Calculated properties

| Crystal | Space group | Case | Method | Remark | Result |
|---|---|---|---|---|---|
| ZrO2 | P21/c | W migration by the interstitial mechanism, monoclinic, charge +2 | r2SCAN | - | energy barrier for migration along [1 0 1] 3.08 eV; upper bound for the barrier height of long-range 3-D migration 3.19 eV |
| cuprite Cu2O | - | Li interstitial migration, q=+1 | HSE06 | this method missed its lab check | Em (3D) 0.03 eV |
| zircon-type ZrSiO4 | - | Fe interstitial migration, q=0, unpaired electrons: 2 | r2SCAN | this method missed its lab check | migration energy barrier in the [0 0 1] direction 0.40 eV |
| polar orthorhombic HfO2 | - | Cu interstitial migration, q=+2, unpaired electrons: 1 | HSE06 | - | energy barrier for migration along [0 0 1] 2.00 eV |
| hcp Ti | - | Va(Ti)-mediated Ru(Ti) diffusion | r2SCAN | - | Em (3D) 0.73 eV; maximum saddle-point energy of jumps in which the solute moves 0.73 eV; diffusivity activation energy EA 2.80 eV; vacancy formation energy (VFE) 2.34 eV; solute–vacancy pair binding energy (negative = repulsive) 0.27 eV |
| ZnSe | - | B migration by the interstitial mechanism, zinc-blende, charge +1 | RPA+ on r²SCAN's orbitals | this method missed its lab check | Em (3D) 0.59 eV |
| β-Si3N4 | - | P interstitial migration, q=-1 | r2SCAN | - | energy barrier for migration along [0 0 1] 0.71 eV; upper bound for the barrier height of long-range 3-D migration 3.29 eV |
| rutile SnO2 | - | Va(Sn)-mediated Y(Sn) diffusion, q=-5 | HSE06 | r2SCAN's barrier changed by -0.40 eV from the smaller supercell to the larger, so it may not be converged in the cell's size; The guest and the vacancy have formal charges of one sign, so they may repel, and be kept together only by the definition | Em (3D) 2.43 eV; maximum saddle-point energy of jumps in which the solute moves 2.06 eV |
| zircon-type HfSiO4 | - | Cl interstitial migration, q=-1 | HSE06 | In r2SCAN a form with the displaced host atom further from the guest, or the host further rearranged, lies up to 0.6 eV below the lowest compact form; this method missed its lab check | migration energy barrier in the [0 0 1] direction 0.08 eV |
| tetragonal SrTiO3 | - | Ru interstitial migration, q=+4, unpaired electrons: 2 | r2SCAN | The search reached its limit of time before it had tried every likely hop, so a lower path is likelier than usual; The test that the top is a first-order saddle didn't settle; this method missed its lab check | Em (3D) 0.53 eV |
| zinc-blende BAs | - | vanadium interstitial migration, q=0, unpaired electrons: 1 | RPA+ on HSE06's orbitals | If the spin changes on the way, to 3 unpaired electrons, the barrier in r2SCAN could be as low as 2.75 eV; If the spin changes on the way, to 3 unpaired electrons, the barrier in HSE06 could be as low as 2.60 eV; this method missed its lab check | Em (3D) 3.29 eV |
| bixbyite Sc2O3 | - | Co interstitial migration, q=+1, unpaired electrons: 2 | HSE06 | - | Em (3D) 1.51 eV |
| GaN | - | Va(Ga)-mediated Si(Ga) diffusion, q=-2 | r2SCAN | this method missed its lab check | E_mig (within the (0 0 1) plane) 3.48 eV |
| KH | - | K migration by the vacancy mechanism, rock-salt, charge -1 | HSE06 | - | migration energy for a single jump over the shortest distance (4.00 Å) 0.46 eV |
| MoS2 | - | Cl migration by the vacancy mechanism, bulk 2H, on S's site, paired with a vacancy of S, charge +1 | RPA+ on r²SCAN's orbitals | In r2SCAN, at the highest saddle, a mostly empty level lies below the host's valence edge, so the defect may not quite hold this charge there; this method missed its lab check | E_mig (within the (0 0 1) plane) 2.93 eV |
| 3C-SiC | - | Pd interstitial migration, q=+1, unpaired electrons: 1 | HSE06 | this method missed its lab check | Em (3D) 1.52 eV |
| diamond-cubic C | - | Cl interstitial migration, q=+1 | r2SCAN | not checked against measurements | Em (3D) 0.71 eV |
| Y3Al5O12 | - | N migration by the interstitial mechanism, garnet, charge +3 | RPA+ on r²SCAN's orbitals | this method missed its lab check | Em (3D) 0.97 eV |
| zinc-blende BN | - | Br interstitial migration, q=+1 | r2SCAN | - | Em (3D) 5.71 eV |
| rutile GeO2 | - | Si interstitial migration, q=+4 | r2SCAN | - | energy barrier for migration along [0 0 1] 0.92 eV; upper bound for the barrier height of long-range 3-D migration 1.76 eV |
| θ-Al2O3 | - | Ge interstitial migration, q=0 | r2SCAN | - | energy barrier for migration along [0 1 0] 0.40 eV; two-dimensional migration barrier ΔEm in the (1 0 0) plane (upper limit) 3.03 eV |
| β-Ga2O3 | - | Va(Ga)-mediated Ge(Ga) diffusion, q=-2 | r2SCAN | - | energy barrier for migration along [0 1 0] 2.86 eV; maximum saddle-point energy of jumps in which the solute moves 2.86 eV; two-dimensional migration barrier ΔEm in the (0 0 1) plane (upper limit) 3.26 eV; upper bound for the barrier height of long-range 3-D migration 3.67 eV |
| alpha-B | R-3m | B vacancy migration, path: the easiest | r²SCAN on a learned potential's paths | - | migration barrier 1.56 eV |
| AlN | - | Ge interstitial migration, q=+4 | r2SCAN | In r2SCAN a form with the displaced host atom further from the guest, or the host further rearranged, lies up to 0.5 eV below the lowest compact form | E_mig within the (0 0 1) plane 2.42 eV; upper bound for the barrier height of long-range 3-D migration 2.76 eV |